Simulation summary

When ErV2Al20 in Fd-3m is calculated with DFT (r2SCAN), the density of states at the Fermi energy is 0.34 per eV per atom.